Q: What does r2SCAN meta-GGA give for F24Ni8Tl (Pm-3) (wavelength: 555, thickness: 200)?
A: The redness a* is 30, the yellowness b* is -5, the chroma C* is 30, the share of sunlight that a flat surface absorbs is 73 %, the transmittance of daylight through a film 200 nm thick is 15 % and the width of the hyperbolic range of photon energy is 0.00 eV.